Calculated properties

Task: estimate the r2SCAN result for K2AsOF5 (I4mm, no. 107).
Answer: mean Bader basin volume (K) 19.1 Å³, mean Bader basin volume (As) 5.5 Å³, mean Bader basin volume (O) 17.2 Å³ and mean Bader basin volume (F) 15.0 Å³

Task: estimate the r²SCAN+rVV10 result for Y3LaTe6 (P21/m, no. 11).
Answer: mean Bader basin volume (La) 23.3 Å³, mean Bader basin volume (Y) 16.6 Å³ and mean Bader basin volume (Te) 43.3 Å³

Q: What does r2SCAN give for In2Cu9La3 (Immm, no. 71)?
A: The mean Bader basin volume (La) is 21.6 Å³, the mean Bader basin volume (Cu) is 16.8 Å³ and the mean Bader basin volume (In) is 20.5 Å³.

Task: estimate the r2SCAN result for GaCuSr (P-62m, no. 189).
Answer: mean Bader basin volume (Sr) 19.2 Å³, mean Bader basin volume (Cu) 22.4 Å³ and mean Bader basin volume (Ga) 24.2 Å³

Q: What does r2SCAN give for Be2PdZr2 (P4/mbm, no. 127)?
A: The mean Bader basin volume (Zr) is 15.1 Å³, the mean Bader basin volume (Pd) is 26.1 Å³ and the mean Bader basin volume (Be) is 9.1 Å³.

Task: estimate the r²SCAN+rVV10 result for Ca3K2Br8 (C2/m, no. 12).
Answer: mean Bader basin volume (K) 22.0 Å³, mean Bader basin volume (Ca) 13.7 Å³ and mean Bader basin volume (Br) 43.3 Å³

Task: estimate the r2SCAN result for La5NS4 (R-3m, no. 166).
Answer: mean Bader basin volume (La) 22.2 Å³, mean Bader basin volume (N) 18.6 Å³ and mean Bader basin volume (S) 27.6 Å³

Task: estimate the r2SCAN result for SnGa4In (P6/mmm, no. 191).
Answer: mean Bader basin volume (In) 25.9 Å³, mean Bader basin volume (Ga) 20.3 Å³ and mean Bader basin volume (Sn) 27.5 Å³

Task: estimate the r²SCAN+rVV10 result for C8H12Br4Se (P-1, no. 2).
Answer: mean Bader basin volume (C) 7.9 Å³, mean Bader basin volume (H) 5.9 Å³, mean Bader basin volume (Se) 25.5 Å³ and mean Bader basin volume (Br) 35.8 Å³

Task: estimate the r2SCAN result for W2Sr3O9 (C2/c, no. 15).
Answer: mean Bader basin volume (Sr) 15.8 Å³, mean Bader basin volume (W) 8.8 Å³ and mean Bader basin volume (O) 12.9 Å³

Q: What does r²SCAN+rVV10 give for PtPdSe4 (C2/m, no. 12)?
A: The mean Bader basin volume (Pd) is 15.9 Å³, the mean Bader basin volume (Pt) is 17.9 Å³ and the mean Bader basin volume (Se) is 22.0 Å³.

Task: estimate the r2SCAN result for Al2FrF7 (P2/m, no. 10).
Answer: mean Bader basin volume (Fr) 39.5 Å³, mean Bader basin volume (Al) 3.0 Å³ and mean Bader basin volume (F) 15.0 Å³

Task: estimate the r2SCAN result for lithium fluoride (Fm-3m, no. 225).
Answer: mean Bader basin volume (Li) 2.7 Å³ and mean Bader basin volume (F) 13.1 Å³

Task: estimate the r²SCAN+rVV10 result for SnCrRbTe3 (P21/m, no. 11).
Answer: mean Bader basin volume (Rb) 30.3 Å³, mean Bader basin volume (Cr) 12.8 Å³, mean Bader basin volume (Sn) 26.4 Å³ and mean Bader basin volume (Te) 42.8 Å³

Task: estimate the r²SCAN+rVV10 result for ScLiRb2Cl6 (Fm-3m, no. 225).
Answer: mean Bader basin volume (Rb) 27.2 Å³, mean Bader basin volume (Li) 3.6 Å³, mean Bader basin volume (Sc) 9.4 Å³ and mean Bader basin volume (Cl) 30.5 Å³

Task: estimate the r2SCAN result for La4ZrZn5 (P4/mmm).
Answer: mean Bader basin volume (La) 25.4 Å³, mean Bader basin volume (Zr) 18.7 Å³ and mean Bader basin volume (Zn) 25.1 Å³

Task: estimate the r²SCAN+U result for Ti2Mn3Co3O16 (Cm, no. 8).
Answer: mean Bader basin volume (Co) 6.7 Å³, mean Bader basin volume (Mn) 6.6 Å³, mean Bader basin volume (Ti) 7.0 Å³ and mean Bader basin volume (O) 11.9 Å³

Q: What does r²SCAN+rVV10 give for ZrW2O8 (P-3m1)?
A: The mean Bader basin volume (Zr) is 10.1 Å³, the mean Bader basin volume (W) is 11.3 Å³ and the mean Bader basin volume (O) is 16.7 Å³.

Task: estimate the r²SCAN+U result for FePdPt2O6 (Cmmm).
Answer: mean Bader basin volume (Fe) 10.0 Å³, mean Bader basin volume (Pd) 15.4 Å³, mean Bader basin volume (Pt) 13.0 Å³ and mean Bader basin volume (O) 10.1 Å³

Q: What does r2SCAN give for In2AgCu2MgY3 (Amm2, no. 38)?
A: The mean Bader basin volume (Y) is 17.3 Å³, the mean Bader basin volume (Mg) is 8.3 Å³, the mean Bader basin volume (Cu) is 27.3 Å³, the mean Bader basin volume (Ag) is 28.4 Å³ and the mean Bader basin volume (In) is 26.8 Å³.

Task: estimate the r2SCAN result for SrCu2Ge2 (P4/nmm).
Answer: mean Bader basin volume (Sr) 17.8 Å³, mean Bader basin volume (Cu) 15.9 Å³ and mean Bader basin volume (Ge) 21.2 Å³

Q: What does r2SCAN give for PtPdMg2 (Fm-3m, no. 225)?
A: The mean Bader basin volume (Mg) is 5.2 Å³, the mean Bader basin volume (Pd) is 23.0 Å³ and the mean Bader basin volume (Pt) is 28.7 Å³.

Task: estimate the r²SCAN+U result for barium nickel vanadate (R-3, no. 148).
Answer: mean Bader basin volume (Ba) 24.0 Å³, mean Bader basin volume (Ni) 8.4 Å³, mean Bader basin volume (V) 7.3 Å³ and mean Bader basin volume (O) 13.6 Å³

Task: estimate the r2SCAN result for Rh2Ba5O9 (P321, no. 150).
Answer: mean Bader basin volume (Ba) 23.6 Å³, mean Bader basin volume (Rh) 10.7 Å³ and mean Bader basin volume (O) 13.7 Å³

Q: What does r²SCAN+U+rVV10 give for NH4NiPO4·H2O (Pmn21)?
A: The mean Bader basin volume (N) is 16.4 Å³, the mean Bader basin volume (H) is 2.2 Å³, the mean Bader basin volume (Ni) is 8.9 Å³, the mean Bader basin volume (P) is 2.8 Å³ and the mean Bader basin volume (O) is 14.5 Å³.

Q: What does r2SCAN give for Ru2ScY (Fm-3m, no. 225)?
A: The mean Bader basin volume (Y) is 13.7 Å³, the mean Bader basin volume (Sc) is 10.5 Å³ and the mean Bader basin volume (Ru) is 23.6 Å³.

Task: estimate the r2SCAN result for Zr6RuIr (I4/mmm).
Answer: mean Bader basin volume (Zr) 18.9 Å³, mean Bader basin volume (Ru) 22.7 Å³ and mean Bader basin volume (Ir) 25.7 Å³

Task: estimate the r2SCAN result for InV6Ge (Pm-3, no. 200).
Answer: mean Bader basin volume (V) 12.9 Å³, mean Bader basin volume (In) 21.1 Å³ and mean Bader basin volume (Ge) 20.1 Å³

Task: estimate the r2SCAN result for W2TiB2 (P4/mbm, no. 127).
Answer: mean Bader basin volume (Ti) 8.5 Å³, mean Bader basin volume (W) 14.5 Å³ and mean Bader basin volume (B) 9.4 Å³

Task: estimate the r²SCAN+rVV10 result for GeB2F8 (C2/m, no. 12).
Answer: mean Bader basin volume (Ge) 14.5 Å³, mean Bader basin volume (B) 1.0 Å³ and mean Bader basin volume (F) 12.9 Å³

Task: estimate the r2SCAN result for MnSrPoO6 (P312, no. 149).
Answer: mean Bader basin volume (Sr) 17.8 Å³, mean Bader basin volume (Mn) 6.7 Å³, mean Bader basin volume (Po) 12.1 Å³ and mean Bader basin volume (O) 15.2 Å³

Task: estimate the r2SCAN result for Sn2Pt3 (Cmcm, no. 63).
Answer: mean Bader basin volume (Pt) 20.6 Å³ and mean Bader basin volume (Sn) 16.4 Å³